DFT results

With r2SCAN with spin–orbit coupling, we obtain for conduction electrons in BaCuN (space group C2/c, monoclinic) (remark: The undoped crystal's own electrons and holes change the coefficient by 10 μV/K or more up to 10¹⁹ per cm³ at 300 K, up to 10²⁰ at 600 K and up to 10²⁰ at 900 K, and the second set's often at heavier doping and lower temperature too. Those values hang on the gap, and on giving electrons and holes the same relaxation time. r2SCAN can close a real gap. HSE06 gives these bands a gap of 0.55 eV) a peak relaxation-time-normalized power factor at 300 K of 2.2 ×10¹⁰ W/(m K² s), a peak relaxation-time-normalized power factor at 600 K of 5.0 ×10¹⁰ W/(m K² s) and a peak relaxation-time-normalized power factor at 900 K of 9.5 ×10¹⁰ W/(m K² s).

Calculations on positive charge carriers (holes) in BaZnOTe (space group P63mc, hexagonal) with r2SCAN with spin–orbit coupling yield a peak relaxation-time-normalized power factor at 300 K of 3.6 ×10¹⁰ W/(m K² s), a peak relaxation-time-normalized power factor at 600 K of 9.5 ×10¹⁰ W/(m K² s) and a peak relaxation-time-normalized power factor at 900 K of 17 ×10¹⁰ W/(m K² s).

With r2SCAN with spin–orbit coupling, we obtain for conduction electrons in K2AuP (space group Cmcm, orthorhombic) (remark: The undoped crystal's own electrons and holes change the coefficient by 10 μV/K or more up to 10¹⁸ per cm³ at 900 K, and the second set's often at heavier doping and lower temperature too. Those values hang on the gap, and on giving electrons and holes the same relaxation time. r2SCAN usually makes a gap too narrow. HSE06 gives these bands a gap of 1.41 eV) a peak thermoelectric power factor per relaxation time at 300 K for a thermopower magnitude of 100 μV/K or more of 3.8 ×10¹⁰ W/(m K² s), a peak thermoelectric power factor per relaxation time at 600 K for a thermopower magnitude of 100 μV/K or more of 12 ×10¹⁰ W/(m K² s) and a peak thermoelectric power factor per relaxation time at 900 K for a thermopower magnitude of 100 μV/K or more of 29 ×10¹⁰ W/(m K² s).

With r2SCAN with spin–orbit coupling, we obtain for electrons in Cu3GaAl2Se6 (space group C2) a peak relaxation-time-normalized power factor at 300 K of 1.5 ×10¹⁰ W/(m K² s), a peak relaxation-time-normalized power factor at 600 K of 3.9 ×10¹⁰ W/(m K² s) and a peak relaxation-time-normalized power factor at 900 K of 6.8 ×10¹⁰ W/(m K² s).

With r2SCAN with spin–orbit coupling, we obtain for conduction electrons in β1-NiZn (remark: The undoped crystal's own electrons and holes change the coefficient by 10 μV/K or more up to 10²¹ per cm³ at 300 K, up to 10²¹ at 600 K and up to 10²¹ at 900 K, and the second set's often at heavier doping and lower temperature too. Those values hang on the overlap, and on giving electrons and holes the same relaxation time) a peak relaxation-time-normalized power factor at 300 K of 0.97 ×10¹⁰ W/(m K² s), a peak relaxation-time-normalized power factor at 600 K of 4.0 ×10¹⁰ W/(m K² s) and a peak relaxation-time-normalized power factor at 900 K of 9.8 ×10¹⁰ W/(m K² s).

Calculations on conduction electrons in CaIn2F8 (space group C2/m, monoclinic) with r2SCAN with spin–orbit coupling yield a peak relaxation-time-normalized power factor at 300 K of 3.2 ×10¹⁰ W/(m K² s), a peak relaxation-time-normalized power factor at 600 K of 8.8 ×10¹⁰ W/(m K² s) and a peak relaxation-time-normalized power factor at 900 K of 16 ×10¹⁰ W/(m K² s).

With r2SCAN with spin–orbit coupling, we obtain for positive charge carriers (holes) in Ba2ScTaS6 (space group P21/c, monoclinic) (remark: The undoped crystal's own electrons and holes change the coefficient by 10 μV/K or more up to 10¹⁹ per cm³ at 900 K, and the second set's often at heavier doping and lower temperature too. Those values, of which some even have their sign reversed, hang on the gap, and on giving electrons and holes the same relaxation time. r2SCAN usually makes a gap too narrow. HSE06 gives these bands a gap of 1.47 eV) a peak relaxation-time-normalized power factor at 300 K of 21 ×10¹⁰ W/(m K² s), a peak relaxation-time-normalized power factor at 600 K of 45 ×10¹⁰ W/(m K² s) and a peak relaxation-time-normalized power factor at 900 K of 56 ×10¹⁰ W/(m K² s).

With r2SCAN with spin–orbit coupling, we obtain for conduction electrons in Ba2SrBi2 (space group Cmc21, orthorhombic) (remark: The undoped crystal's own electrons and holes change the coefficient by 10 μV/K or more up to 10¹⁸ per cm³ at 900 K, and the second set's often at heavier doping and lower temperature too. Those values hang on the gap, and on giving electrons and holes the same relaxation time. r2SCAN usually makes a gap too narrow. HSE06 gives these bands a gap of 0.88 eV) a peak relaxation-time-normalized power factor at 300 K of 3.3 ×10¹⁰ W/(m K² s) and a peak relaxation-time-normalized power factor at 900 K of 15 ×10¹⁰ W/(m K² s).